DFT results

Br₆CdTc (No. 149) was studied in r2SCAN+rVV10, where its cell volume V equals 238.2 Å³ and its number of atoms in the cell equals 8.